{"formula": "cesium gadolinium sulfate (CsGd(SO4)2)", "sg": "P-3", "xc": "r2SCAN", "mean Bader basin volume V_Bader of Cs [Å^3]": 37.0, "mean Bader basin volume V_Bader of Gd [Å^3]": 14.9, "mean Bader basin volume V_Bader of S [Å^3]": 3.5, "mean Bader basin volume V_Bader of O [Å^3]": 17.9}
{"formula": "BaSr2Te3", "sg": "Immm", "xc": "r2SCAN+rVV10", "mean Bader basin volume V_Bader of Ba [Å^3]": 28.6, "mean Bader basin volume V_Bader of Sr [Å^3]": 21.2, "mean Bader basin volume V_Bader of Te [Å^3]": 54.6}
{"formula": "P2PtRb3", "sg": "C2/c", "xc": "r2SCAN+rVV10", "mean Bader basin volume V_Bader of Rb [Å^3]": 29.6, "mean Bader basin volume V_Bader of Pt [Å^3]": 37.6, "mean Bader basin volume V_Bader of P [Å^3]": 30.1}
{"formula": "Sc3YZr2", "sg": "Cmcm", "xc": "r2SCAN", "mean Bader basin volume V_Bader of Y [Å^3]": 24.6, "mean Bader basin volume V_Bader of Sc [Å^3]": 19.7, "mean Bader basin volume V_Bader of Zr [Å^3]": 33.5}
{"formula": "Ir4RaS8", "sg": "C2/m", "xc": "r2SCAN", "mean Bader basin volume V_Bader of Ra [Å^3]": 28.1, "mean Bader basin volume V_Bader of Ir [Å^3]": 15.8, "mean Bader basin volume V_Bader of S [Å^3]": 19.0}
{"formula": "B4IrY", "sg": "Cmmm", "xc": "r2SCAN", "mean Bader basin volume V_Bader of Y [Å^3]": 12.4, "mean Bader basin volume V_Bader of Ir [Å^3]": 16.1, "mean Bader basin volume V_Bader of B [Å^3]": 8.3}
{"formula": "6H-perovskite Ba3CdO9Ru2", "xc": "r2SCAN", "mean Bader basin volume V_Bader of Ba [Å^3]": 23.0, "mean Bader basin volume V_Bader of Cd [Å^3]": 12.7, "mean Bader basin volume V_Bader of Ru [Å^3]": 9.6, "mean Bader basin volume V_Bader of O [Å^3]": 13.0}
{"formula": "InMg2Rh2Sc5", "sg": "P4/mbm", "xc": "r2SCAN", "mean Bader basin volume V_Bader of Sc [Å^3]": 13.7, "mean Bader basin volume V_Bader of Mg [Å^3]": 18.1, "mean Bader basin volume V_Bader of Rh [Å^3]": 37.8, "mean Bader basin volume V_Bader of In [Å^3]": 39.7}
{"formula": "Sc5Si2Sn", "sg": "I4/mcm", "xc": "r2SCAN", "mean Bader basin volume V_Bader of Sc [Å^3]": 13.8, "mean Bader basin volume V_Bader of Sn [Å^3]": 40.9, "mean Bader basin volume V_Bader of Si [Å^3]": 28.7}
{"formula": "Au3Ca2InZn4", "sg": "P-4m2", "xc": "r2SCAN", "mean Bader basin volume V_Bader of Ca [Å^3]": 14.6, "mean Bader basin volume V_Bader of Au [Å^3]": 28.3, "mean Bader basin volume V_Bader of Zn [Å^3]": 16.8, "mean Bader basin volume V_Bader of In [Å^3]": 22.4}
{"formula": "InMg2Pt3", "sg": "P-3m1", "xc": "r2SCAN", "mean Bader basin volume V_Bader of Mg [Å^3]": 5.2, "mean Bader basin volume V_Bader of Pt [Å^3]": 24.3, "mean Bader basin volume V_Bader of In [Å^3]": 14.5}
{"formula": "CNa2NiO7P", "sg": "P1", "xc": "r2SCAN+U", "mean Bader basin volume V_Bader of Na [Å^3]": 8.4, "mean Bader basin volume V_Bader of Ni [Å^3]": 8.3, "mean Bader basin volume V_Bader of C [Å^3]": 3.3, "mean Bader basin volume V_Bader of P [Å^3]": 2.8, "mean Bader basin volume V_Bader of O [Å^3]": 15.6}
{"formula": "Cu2KNbSe4", "sg": "Ama2", "xc": "r2SCAN+rVV10", "mean Bader basin volume V_Bader of K [Å^3]": 23.2, "mean Bader basin volume V_Bader of Cu [Å^3]": 14.5, "mean Bader basin volume V_Bader of Nb [Å^3]": 14.8, "mean Bader basin volume V_Bader of Se [Å^3]": 33.7}
{"formula": "La2MgAg2", "sg": "P4/mbm", "xc": "r2SCAN", "mean Bader basin volume V_Bader of La [Å^3]": 25.9, "mean Bader basin volume V_Bader of Mg [Å^3]": 20.0, "mean Bader basin volume V_Bader of Ag [Å^3]": 33.6}
{"formula": "NbRh2Ti", "sg": "P4/mmm", "xc": "r2SCAN", "mean Bader basin volume V_Bader of Ti [Å^3]": 8.8, "mean Bader basin volume V_Bader of Nb [Å^3]": 14.6, "mean Bader basin volume V_Bader of Rh [Å^3]": 18.7}
{"formula": "As2LaY", "sg": "P4/mmm", "xc": "r2SCAN+rVV10", "mean Bader basin volume V_Bader of La [Å^3]": 21.7, "mean Bader basin volume V_Bader of Y [Å^3]": 16.7, "mean Bader basin volume V_Bader of As [Å^3]": 34.9}
{"formula": "CaO5V3", "sg": "P21/m", "xc": "r2SCAN+U", "mean Bader basin volume V_Bader of Ca [Å^3]": 10.7, "mean Bader basin volume V_Bader of V [Å^3]": 8.4, "mean Bader basin volume V_Bader of O [Å^3]": 11.8}
{"formula": "AlCe3", "sg": "Pm-3m", "xc": "r2SCAN", "mean Bader basin volume V_Bader of Ce [Å^3]": 25.8, "mean Bader basin volume V_Bader of Al [Å^3]": 29.3}
{"formula": "Ba2Hg3Sn", "sg": "Cm", "xc": "r2SCAN", "mean Bader basin volume V_Bader of Ba [Å^3]": 28.8, "mean Bader basin volume V_Bader of Hg [Å^3]": 32.7, "mean Bader basin volume V_Bader of Sn [Å^3]": 35.8}
{"formula": "Ge5Pd3Yb2", "sg": "Ibam", "xc": "r2SCAN", "mean Bader basin volume V_Bader of Yb [Å^3]": 16.5, "mean Bader basin volume V_Bader of Pd [Å^3]": 19.9, "mean Bader basin volume V_Bader of Ge [Å^3]": 18.5}
{"formula": "Mg2Pd6H", "sg": "Fm-3m", "xc": "r2SCAN", "mean Bader basin volume V_Bader of Mg [Å^3]": 5.5, "mean Bader basin volume V_Bader of Pd [Å^3]": 18.4, "mean Bader basin volume V_Bader of H [Å^3]": 2.7}
{"formula": "AgAu3Ba", "sg": "Cmcm", "xc": "r2SCAN", "mean Bader basin volume V_Bader of Ba [Å^3]": 26.3, "mean Bader basin volume V_Bader of Ag [Å^3]": 20.5, "mean Bader basin volume V_Bader of Au [Å^3]": 25.2}
{"formula": "Bi3La8SiTe4", "sg": "R-3m", "xc": "r2SCAN+rVV10", "mean Bader basin volume V_Bader of La [Å^3]": 24.8, "mean Bader basin volume V_Bader of Si [Å^3]": 39.3, "mean Bader basin volume V_Bader of Bi [Å^3]": 45.4, "mean Bader basin volume V_Bader of Te [Å^3]": 44.3}
{"formula": "C21H16FN", "sg": "P-1", "xc": "r2SCAN+rVV10", "mean Bader basin volume V_Bader of C [Å^3]": 10.8, "mean Bader basin volume V_Bader of H [Å^3]": 6.6, "mean Bader basin volume V_Bader of N [Å^3]": 10.6, "mean Bader basin volume V_Bader of F [Å^3]": 15.4}
{"formula": "Br6LiRb2Ru", "sg": "C2/m", "xc": "r2SCAN+rVV10", "mean Bader basin volume V_Bader of Rb [Å^3]": 28.9, "mean Bader basin volume V_Bader of Li [Å^3]": 3.6, "mean Bader basin volume V_Bader of Ru [Å^3]": 14.7, "mean Bader basin volume V_Bader of Br [Å^3]": 35.4}
{"formula": "AlRhSi2Sr", "sg": "I-4m2", "xc": "r2SCAN", "mean Bader basin volume V_Bader of Sr [Å^3]": 16.9, "mean Bader basin volume V_Bader of Rh [Å^3]": 21.7, "mean Bader basin volume V_Bader of Al [Å^3]": 7.1, "mean Bader basin volume V_Bader of Si [Å^3]": 22.4}
{"formula": "Cs2CuRb3Sb2", "sg": "R-3m", "xc": "r2SCAN+rVV10", "mean Bader basin volume V_Bader of Cs [Å^3]": 39.8, "mean Bader basin volume V_Bader of Rb [Å^3]": 31.7, "mean Bader basin volume V_Bader of Cu [Å^3]": 24.6, "mean Bader basin volume V_Bader of Sb [Å^3]": 61.3}
{"formula": "Al2Bi6Sr5", "sg": "Pbam", "xc": "r2SCAN+rVV10", "mean Bader basin volume V_Bader of Sr [Å^3]": 21.2, "mean Bader basin volume V_Bader of Al [Å^3]": 16.2, "mean Bader basin volume V_Bader of Bi [Å^3]": 51.4}
{"formula": "Cu3MnNaS4", "sg": "P-43m", "xc": "r2SCAN", "mean Bader basin volume V_Bader of Na [Å^3]": 9.4, "mean Bader basin volume V_Bader of Cu [Å^3]": 14.5, "mean Bader basin volume V_Bader of Mn [Å^3]": 10.2, "mean Bader basin volume V_Bader of S [Å^3]": 27.5}
{"formula": "Br8InNaSn2", "sg": "P2/m", "xc": "r2SCAN+rVV10", "mean Bader basin volume V_Bader of Na [Å^3]": 9.6, "mean Bader basin volume V_Bader of In [Å^3]": 15.4, "mean Bader basin volume V_Bader of Sn [Å^3]": 23.6, "mean Bader basin volume V_Bader of Br [Å^3]": 38.6}
{"formula": "silicon clathrate IV", "xc": "r2SCAN", "mean Bader basin volume V_Bader of Si [Å^3]": 22.1}
{"formula": "AtFrO6Pt", "sg": "P312", "xc": "r2SCAN", "mean Bader basin volume V_Bader of Fr [Å^3]": 41.9, "mean Bader basin volume V_Bader of Pt [Å^3]": 12.2, "mean Bader basin volume V_Bader of At [Å^3]": 12.8, "mean Bader basin volume V_Bader of O [Å^3]": 15.8}